Calculated properties

| Crystal | Space group | Functional | Pt–Al nearest-neighbor distance [Å] | Mg–Pt nearest-neighbor distance [Å] |
|---|---|---|---|---|
| Al₂Pt₅Mg | No. 139 | r2SCAN | 2.57 | 2.85 |